compound  symmetry  theory  remark  result
monoclinic O₈ScTa₂Y  C2, No. 5  DFT-PBEsol  -  volume of the unit cell 276.1 Å³; number of atoms in the cell 24; volume per atom 11.50 Å³
tetragonal Co₉NbTa₂  P4/mmm, No. 123  MACE-MPA-0 (machine-learned potential)  -  volume of the unit cell 146.2 Å³; number of formula units Z 1
MgYAu2Zn2  P-3m1  PET-OMat-S (machine-learned potential)  -  volume of the unit cell (6 atoms) 116.0 Å³
cotunnite-type ZrO2  Pnma  DFT-r2SCAN  -  volume of the unit cell (Z = 4) 121.4 Å³
orthorhombic BrOSc  Cmcm, No. 63  r²SCAN+rVV10  -  volume of the unit cell (Z = 4) 254.5 Å³; volume per atom 21.21 Å³
rhombohedral AgMn₆O₁₃Ti₂  R3̄, No. 148  PBE+U  -  volume of the unit cell (hexagonal axes) 772.2 Å³; number of atoms in the cell 66
monoclinic CoCuO₈P₂  P2₁/m, No. 11  DFT-r2SCAN  -  volume of the unit cell (24 atoms) 284.2 Å³; volume per atom 11.84 Å³
monoclinic ClF₂K  C2/m, No. 12  PET-MAD-S 1.6+D3(BJ) (machine-learned potential)  doubtful: it relaxed to a cell whose proportions differ from the given one's by over 8%  volume of the unit cell (Z = 2) 162.2 Å³
rhombohedral Si₃Sn  R3m, No. 160  DFT-PBE  -  volume of the unit cell (hexagonal axes) 288.0 Å³; number of atoms in the cell 12
tetragonal BaNaO₆SbTi  P4/nmm, No. 129  DFT-r2SCAN  -  volume of the unit cell 250.2 Å³; number of formula units Z 2
triclinic Cd₇Mg₁₃Se₃₅SnZn₁₄  P1, No. 1  HSEsol  -  volume of the unit cell 1753 Å³; number of atoms in the cell 70; volume per atom 25.04 Å³
trigonal Hf₂S₂SeTe  P3m1, No. 156  r²SCAN+rVV10+SOC  -  volume of the unit cell 149.8 Å³; number of atoms in the cell 6